Simulation summary

InSbV2O8 (space group #3), on the lattice of BiSbV2O8
functional: PBEsol
lowest zone-center optical phonon frequency (negative if imaginary): -64.73 1/cm

Pb2SnSTe2 (space group #156), -1.6% biaxial strain in the (0001) plane
functional: PBEsol
lowest zone-center optical phonon frequency (negative if imaginary): 44.92 1/cm

B1 CdO, -0.8% uniaxial strain along [001]
functional: PET-OMat-S (machine-learned potential)
lowest zone-center optical phonon frequency (negative if imaginary): 223.6 1/cm

InGa2SbAs2 (space group #8)
functional: r²SCAN
lowest zone-center optical phonon frequency (negative if imaginary): 58.72 1/cm
orientation-averaged phonon thermal conductivity at 300 K: 17.64 W/mK
isotropic average of the lattice thermal conductivity tensor at 300 K in the absence of isotopic disorder: 17.80 W/mK

CaNi2Si (space group #59)
functional: r²SCAN
lowest zone-center optical phonon frequency (negative if imaginary): 96.09 1/cm

Zn2MoO5 (space group #5), at 6 GPa
functional: PBEsol
lowest zone-center optical phonon frequency (negative if imaginary): 111.1 1/cm

Sn4GeSi3 (space group R3m), +6.75% shear strain between [1-100] and [0001]
functional: r²SCAN
lowest zone-center optical phonon frequency (negative if imaginary): 29.89 1/cm

Fe3CoPd2 (space group P4/mmm), on the lattice of Fe3CoNi2
functional: PBEsol
lowest zone-center optical phonon frequency (negative if imaginary): 108.7 1/cm